Within r2SCAN, Na₂GeTeO₆ in P-31c (T/K = 600) is found to have a median mean free path of heat carriers of 14 nm, a median heat-carrier speed of 3.4 km/s and a median lifetime of heat-carrying phonons of 3.7 ps. D019 Co₃W in P6₃/mmc (T/K = 600) was studied in r2SCAN, where its median mean free path of heat carriers equals 12 nm, its median heat-carrier speed equals 2.2 km/s and its median lifetime of heat-carrying phonons equals 5.8 ps. VSb₂Se₄ in C2/m (T/K = 600) was studied in r²SCAN+rVV10, where its median mean free path of heat carriers equals 9.7 nm, its median heat-carrier speed equals 1.7 km/s and its median lifetime of heat-carrying phonons equals 5.0 ps. GdTlSe₂ in R-3m (T/K = 300) was studied in r²SCAN+rVV10, where its median mean free path of heat carriers equals 7.9 nm, its median heat-carrier speed equals 1.5 km/s and its median lifetime of heat-carrying phonons equals 6.5 ps. Within r2SCAN, Ba2EuNbO6 in C2/c (at 300 K) is found to have a median mean free path of heat carriers of 2.3 nm, a median heat-carrier speed of 2.1 km/s and a median lifetime of heat-carrying phonons of 1.4 ps. Within r2SCAN, Al₁₀ZnO₁₆ in R3m (T/K = 300) is found to have a median mean free path of heat carriers of 110 nm, a median heat-carrier speed of 5.1 km/s and a median lifetime of heat-carrying phonons of 21 ps.